[r2SCAN+rVV10] lead diselenide in #140, V_Se×, Se-rich growth conditions: unrelaxed formation energy E_f = 1.21 eV, change in total magnetic moment = 0.0 μB